Calculated properties

Crystal & Symmetry & Case & Method & Phonon frequency below which 50% of the heat is carried [cm^-1] & Phonon frequency below which 90% of the heat is carried [cm^-1] \\
\hline
La2GaSbO7 & Imma & at 300 K & r2SCAN & 67 & 237 \\
LuMoO4Cl & P-1, triclinic & at 600 K & r2SCAN & 45 & 292 \\
Al2TeSe2 & I41md, tetragonal & at 300 K & r2SCAN+rVV10 & 26 & 105 \\
Gd2HfO5 & C2/c & at 600 K & r2SCAN & 67 & 337 \\
Mg2TiO4 & P4122 & at 600 K & r2SCAN & 80 & 158 \\
Cu2BeGeS4 & I-42m, tetragonal & at 600 K & r2SCAN & 44 & 123 \\
FePdSbO6 & P-31c & at 600 K & r2SCAN+U & 88 & 252 \\
Cu2Cr3HfS8 & Pmna, orthorhombic & at 300 K & r2SCAN & 37 & 94 \\